Calculated properties

Crystal	Space group	Theory	Result
NaSb3O9	P6/mmm	PET-OMAD-S (machine-learned potential)	cell volume 187.6 Å³; number of atoms in the cell 13
TiSn$_3$Ge$_4$O$_{16}$	P2	r2SCAN	unit cell volume (Z = 1) 246.0 Å³
Ba$_2$NiAs$_2$	C2/m	r2SCAN+rVV10	volume of the unit cell 543.4 Å³; number of formula units Z 4
In2(CN2)3	R-3c	HSE06	unit cell volume (hexagonal axes, Z = 6) 934.6 Å³; volume per atom 14.16 Å³
OsOF$_3$	Cmcm	rev-vdW-DF2	volume of the conventional unit cell (20 atoms) 237.4 Å³
Y3Zn	P4/mmm	MACE-MPA-0 (machine-learned potential)	cell volume (4 atoms) 111.2 Å³
Mg$_2$ZnMnO$_4$	I$\bar{4}$2m	r2SCAN+U	cell volume V (16 atoms) 195.4 Å³; volume per atom 12.21 Å³
Sr$_3$NiO$_4$	R$\bar{3}$c	PBEsol	cell volume (hexagonal axes) 728.3 Å³; number of formula units Z 6; volume per atom 15.17 Å³